Calculated properties

Q: What does HSE06+SOC give for holes in SiSe2 (I4/mcm)?
A: The S (600 K, doping 1e+18 cm⁻³) is 641 μV K⁻¹, the S (600 K, doping 1e+19 cm⁻³) is 443 μV K⁻¹, the S (600 K, doping 1e+20 cm⁻³) is 251 μV K⁻¹ and the S (600 K, doping 1e+21 cm⁻³) is 100 μV K⁻¹.

Q: What does r2SCAN+SOC give for electron transport in Bi2O2S (I4/mmm) (remark: The undoped crystal's own electrons and holes change the coefficient by 10 μV/K or more up to 10¹⁸ per cm³ at 900 K, and the second set's often at heavier doping and lower temperature too. Those values hang on the gap, and on giving electrons and holes the same relaxation time. r2SCAN usually makes a gap too narrow. HSE06 gives these bands a gap of 1.27 eV)?
A: The S (600 K, doping 1e+18 cm⁻³) is -405 μV K⁻¹, the S (600 K, doping 1e+19 cm⁻³) is -217 μV K⁻¹ and the S (600 K, doping 1e+20 cm⁻³) is -90 μV K⁻¹.

Task: estimate the r2SCAN+SOC result for holes in the valence band of RbBO2 (R-3c) (remark: The holes are so heavy that they may hop rather than move in bands, which the calculation assumes).
Answer: S (600 K, doping 1e+18 cm⁻³) 792 μV K⁻¹, S (600 K, doping 1e+19 cm⁻³) 593 μV K⁻¹, S (600 K, doping 1e+20 cm⁻³) 395 μV K⁻¹ and S (600 K, doping 1e+21 cm⁻³) 196 μV K⁻¹

Task: estimate the r2SCAN+SOC result for holes in the valence band of Cs3CdCl5 (I4/mcm) (remark: The holes are so heavy that they may hop rather than move in bands, which the calculation assumes).
Answer: S (600 K, doping 1e+18 cm⁻³) 786 μV K⁻¹, S (600 K, doping 1e+19 cm⁻³) 587 μV K⁻¹, S (600 K, doping 1e+20 cm⁻³) 388 μV K⁻¹ and S (600 K, doping 1e+21 cm⁻³) 184 μV K⁻¹

Task: estimate the HSE06+SOC result for electron transport in Ca3Mg2Cu2As4 (P-3m1).
Answer: S (600 K, doping 1e+18 cm⁻³) -611 μV K⁻¹, S (600 K, doping 1e+19 cm⁻³) -414 μV K⁻¹, S (600 K, doping 1e+20 cm⁻³) -221 μV K⁻¹ and S (600 K, doping 1e+21 cm⁻³) -92 μV K⁻¹

Q: What does r2SCAN+SOC give for holes in the valence band of KBaPO4 (Pnma) (remark: The holes are so heavy that they may hop rather than move in bands, which the calculation assumes)?
A: The S (600 K, doping 1e+18 cm⁻³) is 829 μV K⁻¹, the S (600 K, doping 1e+19 cm⁻³) is 631 μV K⁻¹, the S (600 K, doping 1e+20 cm⁻³) is 432 μV K⁻¹ and the S (600 K, doping 1e+21 cm⁻³) is 234 μV K⁻¹.

Q: What does r2SCAN+SOC give for electron transport in brenkite (Ca2(CO3)F2)?
A: The S (600 K, doping 1e+18 cm⁻³) is -788 μV K⁻¹, the S (600 K, doping 1e+19 cm⁻³) is -590 μV K⁻¹, the S (600 K, doping 1e+20 cm⁻³) is -391 μV K⁻¹ and the S (600 K, doping 1e+21 cm⁻³) is -193 μV K⁻¹.

Task: estimate the HSE06+SOC result for electron transport in Cs3TiF7 (P4/mbm) (remark: The electrons are so heavy that they may hop rather than move in bands, which the calculation assumes).
Answer: S (600 K, doping 1e+18 cm⁻³) -858 μV K⁻¹, S (600 K, doping 1e+19 cm⁻³) -659 μV K⁻¹, S (600 K, doping 1e+20 cm⁻³) -461 μV K⁻¹ and S (600 K, doping 1e+21 cm⁻³) -260 μV K⁻¹

Task: estimate the HSE06+SOC result for holes in the valence band of Sr4Sn4O11 (Pm).
Answer: S (600 K, doping 1e+18 cm⁻³) 574 μV K⁻¹, S (600 K, doping 1e+19 cm⁻³) 418 μV K⁻¹, S (600 K, doping 1e+20 cm⁻³) 226 μV K⁻¹ and S (600 K, doping 1e+21 cm⁻³) 61 μV K⁻¹

Task: estimate the r2SCAN+SOC result for electron transport in MgSnO3 (I4/mcm).
Answer: S (600 K, doping 1e+18 cm⁻³) -412 μV K⁻¹, S (600 K, doping 1e+19 cm⁻³) -221 μV K⁻¹ and S (600 K, doping 1e+20 cm⁻³) -74 μV K⁻¹

Task: estimate the HSE06+SOC result for electron transport in pyrochlore Bi2Pt2O7.
Answer: S (600 K, doping 1e+18 cm⁻³) -814 μV K⁻¹, S (600 K, doping 1e+19 cm⁻³) -616 μV K⁻¹, S (600 K, doping 1e+20 cm⁻³) -418 μV K⁻¹ and S (600 K, doping 1e+21 cm⁻³) -221 μV K⁻¹

Q: What does r2SCAN+SOC give for electron transport in BaYAgTe3 (Cmcm) (remark: The undoped crystal's own electrons and holes change the coefficient by 10 μV/K or more up to 10¹⁸ per cm³ at 900 K, and the second set's often at heavier doping and lower temperature too. Those values hang on the gap, and on giving electrons and holes the same relaxation time. r2SCAN usually makes a gap too narrow. HSE06 gives these bands a gap of 1.09 eV)?
A: The S (600 K, doping 1e+18 cm⁻³) is -535 μV K⁻¹, the S (600 K, doping 1e+19 cm⁻³) is -339 μV K⁻¹, the S (600 K, doping 1e+20 cm⁻³) is -158 μV K⁻¹ and the S (600 K, doping 1e+21 cm⁻³) is -47 μV K⁻¹.

Q: What does HSE06+SOC give for holes in the valence band of SrInAsO (P6_3mc)?
A: The S (600 K, doping 1e+18 cm⁻³) is 517 μV K⁻¹, the S (600 K, doping 1e+19 cm⁻³) is 323 μV K⁻¹, the S (600 K, doping 1e+20 cm⁻³) is 158 μV K⁻¹ and the S (600 K, doping 1e+21 cm⁻³) is 71 μV K⁻¹.

Q: What does r2SCAN+SOC give for electrons in Ca3Si2O7 (Ima2)?
A: The S (600 K, doping 1e+18 cm⁻³) is -500 μV K⁻¹, the S (600 K, doping 1e+19 cm⁻³) is -304 μV K⁻¹ and the S (600 K, doping 1e+20 cm⁻³) is -129 μV K⁻¹.

Task: estimate the r2SCAN+SOC result for electron transport in K2B12H12 (Fm-3).
Answer: S (600 K, doping 1e+18 cm⁻³) -511 μV K⁻¹, S (600 K, doping 1e+19 cm⁻³) -315 μV K⁻¹ and S (600 K, doping 1e+20 cm⁻³) -137 μV K⁻¹

Q: What does HSE06+SOC give for holes in the valence band of α-NaOH (Cmcm)?
A: The S (600 K, doping 1e+18 cm⁻³) is 821 μV K⁻¹, the S (600 K, doping 1e+19 cm⁻³) is 622 μV K⁻¹, the S (600 K, doping 1e+20 cm⁻³) is 425 μV K⁻¹ and the S (600 K, doping 1e+21 cm⁻³) is 235 μV K⁻¹.

Q: What does r2SCAN+SOC give for holes in the valence band of Pb2(SeO4)F2 (C2/c)?
A: The S (600 K, doping 1e+18 cm⁻³) is 658 μV K⁻¹, the S (600 K, doping 1e+19 cm⁻³) is 460 μV K⁻¹, the S (600 K, doping 1e+20 cm⁻³) is 262 μV K⁻¹ and the S (600 K, doping 1e+21 cm⁻³) is 78 μV K⁻¹.

Q: What does HSE06+SOC give for electron transport in BaPt(SO4)2 (C2/m)?
A: The S (600 K, doping 1e+18 cm⁻³) is -759 μV K⁻¹, the S (600 K, doping 1e+19 cm⁻³) is -561 μV K⁻¹, the S (600 K, doping 1e+20 cm⁻³) is -361 μV K⁻¹ and the S (600 K, doping 1e+21 cm⁻³) is -154 μV K⁻¹.

Q: What does HSE06+SOC give for electron transport in BiGaO2S (P4mm)?
A: The S (600 K, doping 1e+18 cm⁻³) is -448 μV K⁻¹, the S (600 K, doping 1e+19 cm⁻³) is -254 μV K⁻¹ and the S (600 K, doping 1e+20 cm⁻³) is -100 μV K⁻¹.

Task: estimate the r2SCAN+SOC result for electron transport in CaGe(PO4)2 (C2/c).
Answer: S (600 K, doping 1e+18 cm⁻³) -558 μV K⁻¹, S (600 K, doping 1e+19 cm⁻³) -362 μV K⁻¹, S (600 K, doping 1e+20 cm⁻³) -186 μV K⁻¹ and S (600 K, doping 1e+21 cm⁻³) -96 μV K⁻¹

Task: estimate the r2SCAN+SOC result for electron transport in Ag9GaS6 (P1) (remark: The undoped crystal's own electrons and holes change the coefficient by 10 μV/K or more up to 10¹⁸ per cm³ at 600 K and up to 10¹⁹ at 900 K, and the second set's often at heavier doping and lower temperature too. Those values hang on the gap, and on giving electrons and holes the same relaxation time. r2SCAN usually makes a gap too narrow. HSE06 gives these bands a gap of 0.89 eV).
Answer: S (600 K, doping 1e+18 cm⁻³) -264 μV K⁻¹, S (600 K, doping 1e+19 cm⁻³) -149 μV K⁻¹ and S (600 K, doping 1e+20 cm⁻³) -53 μV K⁻¹

Task: estimate the HSE06+SOC result for holes in the valence band of RbMgBO3 (P2_13) (remark: The holes are so heavy that they may hop rather than move in bands, which the calculation assumes).
Answer: S (600 K, doping 1e+18 cm⁻³) 815 μV K⁻¹, S (600 K, doping 1e+19 cm⁻³) 616 μV K⁻¹, S (600 K, doping 1e+20 cm⁻³) 417 μV K⁻¹ and S (600 K, doping 1e+21 cm⁻³) 214 μV K⁻¹

Q: What does HSE06+SOC give for holes in the valence band of CaTi4(PO4)6 (R-3) (remark: The holes are so heavy that they may hop rather than move in bands, which the calculation assumes)?
A: The S (600 K, doping 1e+18 cm⁻³) is 819 μV K⁻¹, the S (600 K, doping 1e+19 cm⁻³) is 621 μV K⁻¹, the S (600 K, doping 1e+20 cm⁻³) is 422 μV K⁻¹ and the S (600 K, doping 1e+21 cm⁻³) is 220 μV K⁻¹.

Task: estimate the r2SCAN+SOC result for holes in the valence band of Sr2Mg(BO3)2 (R-3m).
Answer: S (600 K, doping 1e+18 cm⁻³) 646 μV K⁻¹, S (600 K, doping 1e+19 cm⁻³) 448 μV K⁻¹, S (600 K, doping 1e+20 cm⁻³) 255 μV K⁻¹ and S (600 K, doping 1e+21 cm⁻³) 97 μV K⁻¹

Task: estimate the r2SCAN+SOC result for electrons in tetragonal CaTiO3 (I4/mcm).
Answer: S (600 K, doping 1e+18 cm⁻³) -734 μV K⁻¹, S (600 K, doping 1e+19 cm⁻³) -536 μV K⁻¹, S (600 K, doping 1e+20 cm⁻³) -338 μV K⁻¹ and S (600 K, doping 1e+21 cm⁻³) -147 μV K⁻¹

Q: What does r2SCAN+SOC give for electron transport in Li4(OH)3Br (P2_1/m)?
A: The S (600 K, doping 1e+18 cm⁻³) is -507 μV K⁻¹, the S (600 K, doping 1e+19 cm⁻³) is -311 μV K⁻¹ and the S (600 K, doping 1e+20 cm⁻³) is -134 μV K⁻¹.

Q: What does r2SCAN+SOC give for holes in the valence band of ordered Cs0.25K0.25Na0.5Li3SiO4 (I4/m) (remark: The holes are so heavy that they may hop rather than move in bands, which the calculation assumes)?
A: The S (600 K, doping 1e+18 cm⁻³) is 780 μV K⁻¹, the S (600 K, doping 1e+19 cm⁻³) is 582 μV K⁻¹, the S (600 K, doping 1e+20 cm⁻³) is 384 μV K⁻¹ and the S (600 K, doping 1e+21 cm⁻³) is 189 μV K⁻¹.

Q: What does HSE06+SOC give for electron transport in BaHfSi3O9 (P-6c2)?
A: The S (600 K, doping 1e+18 cm⁻³) is -534 μV K⁻¹, the S (600 K, doping 1e+19 cm⁻³) is -338 μV K⁻¹, the S (600 K, doping 1e+20 cm⁻³) is -167 μV K⁻¹ and the S (600 K, doping 1e+21 cm⁻³) is -94 μV K⁻¹.

Task: estimate the r2SCAN+SOC result for holes in BaSrMgAsP (Cmc21).
Answer: S (600 K, doping 1e+18 cm⁻³) 601 μV K⁻¹, S (600 K, doping 1e+19 cm⁻³) 405 μV K⁻¹, S (600 K, doping 1e+20 cm⁻³) 228 μV K⁻¹ and S (600 K, doping 1e+21 cm⁻³) 93 μV K⁻¹

Q: What does r2SCAN+SOC give for electron transport in rocksalt HoP (remark: The undoped crystal's own electrons and holes change the coefficient by 10 μV/K or more up to 10²⁰ per cm³ at 300 K, up to 10²⁰ at 600 K and up to 10²¹ at 900 K, and the second set's often at heavier doping and lower temperature too. Those values hang on the overlap, and on giving electrons and holes the same relaxation time. r2SCAN can close a real gap. In the DFT code and without spin-orbit coupling, HSE06 gives these bands no gap)?
A: The S (600 K, doping 1e+18 cm⁻³) is -9 μV K⁻¹, the S (600 K, doping 1e+19 cm⁻³) is -9 μV K⁻¹, the S (600 K, doping 1e+20 cm⁻³) is -11 μV K⁻¹ and the S (600 K, doping 1e+21 cm⁻³) is -26 μV K⁻¹.

Task: estimate the r2SCAN+SOC result for electron transport in alpha-BaAlF5.
Answer: S (600 K, doping 1e+18 cm⁻³) -494 μV K⁻¹, S (600 K, doping 1e+19 cm⁻³) -298 μV K⁻¹ and S (600 K, doping 1e+20 cm⁻³) -126 μV K⁻¹

Task: estimate the r2SCAN+SOC result for electron transport in Sr2AuAs (Fm-3m) (remark: The undoped crystal's own electrons and holes change the coefficient by 10 μV/K or more up to 10¹⁸ per cm³ at 600 K and up to 10¹⁹ at 900 K, and the second set's often at heavier doping and lower temperature too. Those values hang on the gap, and on giving electrons and holes the same relaxation time. r2SCAN usually makes a gap too narrow. HSE06 gives these bands a gap of 0.72 eV).
Answer: S (600 K, doping 1e+18 cm⁻³) -600 μV K⁻¹, S (600 K, doping 1e+19 cm⁻³) -421 μV K⁻¹, S (600 K, doping 1e+20 cm⁻³) -233 μV K⁻¹ and S (600 K, doping 1e+21 cm⁻³) -92 μV K⁻¹